* calcium-ferrite-type CaGa2O4 (space group Pnma), at 300 K: r²SCAN phononic part of the thermal conductivity for heat flow along the crystallographic a axis 6.7 W m⁻¹ K⁻¹, κ_lat (b axis) 11 W m⁻¹ K⁻¹, lattice thermal conductivity along the c axis 6.2 W m⁻¹ K⁻¹
* monoclinic GePmS4Tl (space group P2_1/m): r2SCAN+rVV10 E(VB) − E(VB−1) 0.00 eV
* monoclinic Ce2K3O6Sr (space group C2/m): HSE06 highest Ce on-site moment magnitude within atom-centered spheres 0.87 μB
* monoclinic BrClHg2Se (space group C2/m): r2SCAN+rVV10 electron DOS mass m_de 0.31 m_e, effective density of states in the conduction band at 300 K 4.3e+18 cm⁻³, energy separation to the next conduction band 0.63 eV, effective mass of holes 2.1 m_e, density of states effective mass of holes 3.1 m_e, 300 K effective density of valence-band states N_V 1.3e+20 cm⁻³
* C19H20O (space group Cmc21), O vacancy: r2SCAN+rVV10 with HSE06 band edges transition level ε(+/0) measured from the VBM 1.32 eV, transition level ε(+/0) measured down from the CBM 3.06 eV, transition level ε(0/−) measured from the VBM 3.61 eV, transition level ε(0/−) measured down from the CBM 0.77 eV
* tetragonal AlMg4Sr2Zn3 (space group P-4m2): r²SCAN V/N 24.6 Å3/atom
* Ag2SnSeS2 (space group Cmc21): HSE06, on the structure from r2SCAN optical dielectric constant ε_∞ calculated with HSE06 6.90
* monoclinic AgCa8Ga2 (space group C2/m): r²SCAN unscreened plasma energy of the conduction electrons 1.84 eV, smallest eigenvalue of the unscreened plasma frequency tensor 1.52 eV, ħω of the lowest plasmon 10.24 eV, Q_LSP (−ε′/ε″) at 633 nm 0.46, fraction of incident sunlight absorbed by an opaque specimen 41 %, VLT (10 nm film) 37 %